Computed values

## chalcopyrite cadmium silicon phosphide, holes
HSE06 + spin-orbit coupling results
highest power factor over relaxation time (with a coefficient of at least 100 microvolt per K, 300 K): 28 ×10¹⁰ W/(m K² s)